DFT results

| crystal | space group | system | theory | remark | result |
|---|---|---|---|---|---|
| rhombohedral yttrium oxide fluoride | - | interstitial hydrogen atom (H_i) | HSE06 | - | transition level above valence band (+1/-1) 3.98 eV; transition level below conduction band (+1/-1) 2.66 eV |
| CdSnAsP | #24 | substitutional oxygen impurity at the arsenic site (O_As) | r²SCAN+rVV10 with HSE06 band edges | further charges may be stable | transition level above valence band (+1/-1) 0.59 eV; transition level below conduction band (+1/-1) 0.15 eV |
| diamond (carbon) | - | boron–boron complex (B_C–B_C) | r2SCAN | - | transition level above valence band (0/-1) 0.88 eV; transition level above valence band (-1/-2) 2.27 eV |
| 4H-SiC | P63mc | F on C's site next to a vacancy of Si | HSE06 | - | transition level above valence band (+2/+1) 0.74 eV; transition level below conduction band (+2/+1) 2.40 eV; transition level above valence band (+1/0) 1.72 eV; transition level below conduction band (+1/0) 1.42 eV; transition level above valence band (0/-1) 2.04 eV; transition level below conduction band (0/-1) 1.11 eV |